r²SCAN predicts that Au4Al (P213, No. 198) has an ε_2^inter(3 eV) of 9.0 and an ε_2^inter(5 eV) of 4.3.
r²SCAN predicts that Ti4NbRh5 (P4/mmm, No. 123) has a nearest-neighbour bond length d(Ti–Rh) of 2.60 Å and a nearest-neighbour bond length d(Nb–Rh) of 2.87 Å.
r2SCAN+rVV10 predicts that C15H14F2N2Si (P-1) has an E(VB) − E(VB−1) of 0.00 eV.
r2SCAN+U predicts that CuMnPdO4 (Imma) has a modulus of elasticity in shear of 48.6 GPa, a Young's modulus (Y) of 133 GPa, a Poisson's coefficient ν of 0.37, a D_calc of 6.25 g/cm³, a bulk modulus (K) of 164 GPa and a universal anisotropy of 0.48.
HSE06 gives RbBa2Mn2F11 (I4/mmm, No. 139) a maximum absolute site-projected moment within Mn spheres of 3.29 μ_B.
rVV10 gives C6H12As2O8 (P-1, No. 2) a formation energy of -0.63 eV/atom.
r²SCAN gives LaRhAl4Si2 (P4/mmm, No. 123) a reflectance dip wavelength of 410 nm and a reflectance at the local minimum of the reflection spectrum of 49 %.
r2SCAN+U and HSE06 predicts that Co4Ta2O9 (P-3c1, No. 165) has a highest infrared-active longitudinal optical mode frequency of 783 cm-1.
band alignment (HSE06, as a correction to r2SCAN) predicts that a (11-20)-oriented Ca2ErTaO6 surface (R3, No. 146) (remark: 4f levels left out) has a ΔE_c relative to GaAs (HSE06) of 2.88 eV, a HSE06 VBO for holes coming from GaAs of 1.84 eV and a HSE06 limiting barrier height from GaAs at the most stable surface of 1.84 eV.
r²SCAN predicts that Sr3Au3Sn (C2/m, No. 12) has a plasma frequency of 2.81 eV, an rms Fermi velocity ⟨v_F²⟩^(1/2) of 4.24 ×10⁵ m/s, a product of electrical resistivity ρ and carrier mean free path λ of 28.2 ×10⁻¹⁶ Ω m², a lowest free-carrier plasma energy of 1.66 eV, a max. plasma freq. of 3.36 eV and a resistivity × MFP along the best axis of 19.1 ×10⁻¹⁶ Ω m².
r²SCAN gives CaFeRuSi2 (I-4m2, No. 119) a formation energy of -0.56 eV/atom.
r²SCAN gives PaTcH5 (Immm) a g(E_F) of 0.19 per eV per atom.